{"compound": "KTl2OsCl8", "space_group": "P2/m", "method": "r²SCAN+rVV10", "hole mass (at 8° from c) [m_e]": 0.61, "hole mass (along b) [m_e]": 2.3, "hole mass (at 8° from the normal to the bc plane) [m_e]": 2.7}
{"compound": "Ca2CdCl6", "space_group": "C2/m", "method": "r²SCAN+rVV10", "hole mass (at 8° from a) [m_e]": 1.2, "hole mass (along b) [m_e]": 4.6, "hole mass (at 8° from the normal to the ab plane) [m_e]": 7.1}
{"compound": "C₁₂H₈N₂NaO₈P", "space_group": "P1̄", "method": "r²SCAN+rVV10", "hole mass (at 4° from [110]) [m_e]": 15}
{"compound": "K₃CeU₂S₆", "space_group": "C2/m", "method": "r²SCAN+rVV10", "hole mass (along b) [m_e]": 1.6, "hole mass (along a) [m_e]": 1.6, "hole mass (normal to the ab plane) [m_e]": 41}
{"compound": "Li₇IrO₆", "space_group": "R3", "method": "r2SCAN", "hole mass (in the ab plane) [m_e]": 9.9, "hole mass (along c) [m_e]": 4.5}
{"compound": "CaSnSe₂", "space_group": "R3̄m", "method": "r²SCAN+rVV10", "hole mass (in the ab plane) [m_e]": 0.33, "hole mass (along c) [m_e]": 0.26}
{"compound": "LiY₂PtO₆", "space_group": "P2₁/c", "method": "r2SCAN", "hole mass (at 7° from a) [m_e]": 3.9, "hole mass (along b) [m_e]": 4.3, "hole mass (at 7° from the normal to the ab plane) [m_e]": 5.4}
{"compound": "TlBSe4", "space_group": "C2/c", "method": "r²SCAN+rVV10", "hole mass (at 14° from a) [m_e]": 0.55, "hole mass (along b) [m_e]": 2.2, "hole mass (at 14° from the normal to the ab plane) [m_e]": 2.6}
{"compound": "RbCrUO₆(NO₃)", "space_group": "P2₁/c", "method": "r2SCAN", "hole mass (along b) [m_e]": 6.5, "hole mass (at 2° from c) [m_e]": 6.8, "hole mass (at 2° from the normal to the bc plane) [m_e]": 34}
{"compound": "Ag₂HgCl₄", "space_group": "I4̄", "method": "r²SCAN+rVV10", "hole mass (in the ab plane) [m_e]": 4.9, "hole mass (along c) [m_e]": 10}
{"compound": "C₈H₁₈N₂O₁₂Se₂V₂", "space_group": "P1̄", "method": "r²SCAN+U+rVV10", "hole mass (along a) [m_e]": 5.7}
{"compound": "Ca₃SnH₂", "space_group": "Cmcm", "method": "r2SCAN", "hole mass (along a) [m_e]": 0.21, "hole mass (along b) [m_e]": 1.8, "hole mass (along c) [m_e]": 2.2}
{"compound": "Ca₃Sn₂O₇", "space_group": "Cmc2₁", "method": "r2SCAN", "hole mass (along c) [m_e]": 7.2, "hole mass (along b) [m_e]": 9.5, "hole mass (along a) [m_e]": 16}
{"compound": "Ba₃PbHf₂O₉", "space_group": "P3̄m1", "method": "r2SCAN", "hole mass (in the ab plane) [m_e]": 2.1, "hole mass (along c) [m_e]": 2.2}
{"compound": "RbNbBr₃Cl₃", "space_group": "R3m", "method": "r²SCAN+rVV10", "hole mass (in the ab plane) [m_e]": 1.4, "hole mass (along c) [m_e]": 2.4}
{"compound": "Y₄Si₂O₇S₃", "space_group": "I4₁/amd", "method": "r2SCAN", "hole mass (in the ab plane) [m_e]": 7.5, "hole mass (along c) [m_e]": 3.8}